{"formula": "Cs3Sr2I2Cl5", "sg": "I4/mmm", "xc": "r2SCAN+rVV10 shifted to the HSE06 gap", "refractive index at long wavelengths": 1.68, "electronic permittivity": 2.84, "refractive index at 589 nm": 1.71, "birefringence at long wavelengths": 0.017, "birefringence at 589 nm": 0.019, "Abbe number": 35}
{"formula": "Li2CaTiO4", "sg": "I-42m", "xc": "r2SCAN shifted to the HSE06 gap", "refractive index at long wavelengths": 1.85, "electronic permittivity": 3.44, "refractive index at 589 nm": 1.89, "birefringence at long wavelengths": 0.012, "birefringence at 589 nm": 0.014, "Abbe number": 41}
{"formula": "NaHg2MnCl8", "sg": "P-1", "xc": "r2SCAN+U+rVV10 shifted to the HSE06 gap", "refractive index at long wavelengths": 1.97, "electronic permittivity": 3.89, "refractive index at 589 nm": 2.14, "birefringence at long wavelengths": 0.209, "birefringence at 589 nm": 0.272, "onset of direct absorption at 1 per μm [eV]": 2.15}
{"formula": "FeGa2S4", "sg": "I-4", "xc": "r2SCAN shifted to the HSE06 gap", "refractive index at long wavelengths": 2.21, "electronic permittivity": 4.90, "refractive index at 589 nm": 2.29, "birefringence at long wavelengths": 0.025, "birefringence at 589 nm": 0.029, "Abbe number": 21}
{"formula": "Tl2HfI4Br2", "sg": "C2/m", "xc": "r2SCAN+rVV10 shifted to the HSE06 gap", "refractive index at long wavelengths": 2.29, "electronic permittivity": 5.27, "refractive index at 589 nm": 2.45, "birefringence at long wavelengths": 0.078, "birefringence at 589 nm": 0.109, "Abbe number": 10}
{"formula": "C10H12F2O2S", "sg": "P2_1", "xc": "r2SCAN+rVV10 shifted to the HSE06 gap", "refractive index at long wavelengths": 1.69, "electronic permittivity": 2.87, "refractive index at 589 nm": 1.73, "birefringence at long wavelengths": 0.174, "birefringence at 589 nm": 0.195, "Abbe number": 31}
{"formula": "K3Ac2BiS6", "sg": "C2/m", "xc": "r2SCAN shifted to the HSE06 gap with spin–orbit coupling", "refractive index at long wavelengths": 2.30, "electronic permittivity": 5.30, "refractive index at 589 nm": 2.48, "birefringence at long wavelengths": 0.141, "birefringence at 589 nm": 0.189, "Abbe number": 8.4}
{"formula": "KSn3Cl7", "sg": "C2/m", "xc": "r2SCAN+rVV10 shifted to the HSE06 gap", "refractive index at long wavelengths": 2.15, "electronic permittivity": 4.62, "refractive index at 589 nm": 2.27, "birefringence at long wavelengths": 0.140, "birefringence at 589 nm": 0.189, "Abbe number": 12}
{"formula": "KAc2US6", "sg": "R3", "xc": "r2SCAN+rVV10 shifted to the HSE06 gap", "refractive index at long wavelengths": 2.20, "electronic permittivity": 4.84, "refractive index at 589 nm": 2.31, "birefringence at long wavelengths": 0.026, "birefringence at 589 nm": 0.027, "Abbe number": 14}
{"formula": "Ba3WN4", "sg": "Pnma", "xc": "r2SCAN shifted to the HSE06 gap", "refractive index at long wavelengths": 2.39, "electronic permittivity": 5.71, "refractive index at 589 nm": 2.52, "birefringence at long wavelengths": 0.014, "birefringence at 589 nm": 0.020, "Abbe number": 14}
{"formula": "RbInP2S7", "sg": "C2", "xc": "r2SCAN+rVV10 shifted to the HSE06 gap", "refractive index at long wavelengths": 2.23, "electronic permittivity": 4.96, "refractive index at 589 nm": 2.33, "birefringence at long wavelengths": 0.075, "birefringence at 589 nm": 0.101, "Abbe number": 15}
{"formula": "Sr3FeRhO6", "sg": "R-3c", "xc": "r2SCAN+U shifted to the HSE06 gap", "refractive index at long wavelengths": 2.14, "electronic permittivity": 4.58, "refractive index at 589 nm": 2.24, "birefringence at long wavelengths": 0.249, "birefringence at 589 nm": 0.361, "onset of direct absorption at 1 per μm [eV]": 2.81}